First-principles data

Compound  Space group  Functional  Result
hcp elemental tantalum  -  WC  unit cell volume 36.48 Å³; number of atoms in the cell 2
Sn8S5SeTe2  P2/m  PBEsol  unit cell volume 412.5 Å³; number of formula units Z 1
BiSnAu  P3m1  OFR2  unit cell volume 77.46 Å³; number of formula units Z 1
Hg6SeS2Te3  P31m  PBE+D3(BJ)  unit cell volume (Z = 1) 376.9 Å³